{"formula": "Ga5N3As2", "sg": "No. 5", "xc": "MS-PBEl", "unit cell volume (Z = 2) [Å³]": 307.0}
{"formula": "ordered ZnS0.25Se0.75", "sg": "No. 8", "xc": "PET-OMAD-S (machine-learned potential)", "unit cell volume (16 atoms) [Å³]": 344.6}